Simulation summary

Crystal; Theory; Cell volume V (8 atoms) [Å³]
D019 V3Sn; DFT-PBEsol; 120.6